DFT results

B2 TiOs [Pm-3m] by r²SCAN => imaginary part of the dielectric constant due to interband transitions at 3 eV 36, imaginary part of the dielectric constant due to interband transitions at 5 eV 15
Mg2Pd4SnSb [R-3m] by r²SCAN => imaginary part of the dielectric constant due to interband transitions at 0.5 eV 46, imaginary part of the dielectric constant due to interband transitions at 0.75 eV 25, imaginary part of the dielectric constant due to interband transitions at 1 eV 8.7, imaginary part of the dielectric constant due to interband transitions at 1.25 eV 5.1, imaginary part of the dielectric constant due to interband transitions at 1.5 eV 4.5, imaginary part of the dielectric constant due to interband transitions at 2 eV 3.3
tetragonal Y2ZrAg [P4/mmm] by r²SCAN => imaginary part of the dielectric constant due to interband transitions at 3 eV 9.7, imaginary part of the dielectric constant due to interband transitions at 5 eV 4.5
hexagonal MgNi2Cu3 [P6/mmm] by r²SCAN => imaginary part of the dielectric constant due to interband transitions at 3 eV 12, imaginary part of the dielectric constant due to interband transitions at 5 eV 5.4
Pd3Au3Ga2 [P-62m] by r²SCAN => imaginary part of the dielectric constant due to interband transitions at 0.5 eV 77, imaginary part of the dielectric constant due to interband transitions at 0.75 eV 42, imaginary part of the dielectric constant due to interband transitions at 1 eV 21, imaginary part of the dielectric constant due to interband transitions at 1.25 eV 13, imaginary part of the dielectric constant due to interband transitions at 1.5 eV 15, imaginary part of the dielectric constant due to interband transitions at 2 eV 9.7
tetragonal TiCo2Zn [P4/mmm] by r²SCAN => imaginary part of the dielectric constant due to interband transitions at 3 eV 22, imaginary part of the dielectric constant due to interband transitions at 5 eV 9.7
monoclinic Y6SnSe3S2 [C2/m] by r²SCAN => imaginary part of the dielectric constant due to interband transitions at 0.5 eV 71, imaginary part of the dielectric constant due to interband transitions at 0.75 eV 28, imaginary part of the dielectric constant due to interband transitions at 1 eV 16, imaginary part of the dielectric constant due to interband transitions at 1.25 eV 11, imaginary part of the dielectric constant due to interband transitions at 1.5 eV 7.2, imaginary part of the dielectric constant due to interband transitions at 2 eV 6.4
tetragonal Ca2PdPt4Sn3 [P-4m2] by r²SCAN => imaginary part of the dielectric constant due to interband transitions at 3 eV 9.0, imaginary part of the dielectric constant due to interband transitions at 5 eV 6.6
tetragonal Sc2Ni3CuSi4 [P-4m2] by r²SCAN => imaginary part of the dielectric constant due to interband transitions at 3 eV 14, imaginary part of the dielectric constant due to interband transitions at 5 eV 7.6
orthorhombic Y4SnCSb [Cmcm] by r²SCAN => imaginary part of the dielectric constant due to interband transitions at 3 eV 12, imaginary part of the dielectric constant due to interband transitions at 5 eV 8.2
orthorhombic Mg2Pt3Si5 [Cmc21] by r²SCAN => imaginary part of the dielectric constant due to interband transitions at 3 eV 15, imaginary part of the dielectric constant due to interband transitions at 5 eV 8.9
rhombohedral V2AlC [R3m] by r²SCAN => imaginary part of the dielectric constant due to interband transitions at 0.5 eV 34, imaginary part of the dielectric constant due to interband transitions at 0.75 eV 26, imaginary part of the dielectric constant due to interband transitions at 1 eV 23, imaginary part of the dielectric constant due to interband transitions at 1.25 eV 19, imaginary part of the dielectric constant due to interband transitions at 1.5 eV 19, imaginary part of the dielectric constant due to interband transitions at 2 eV 18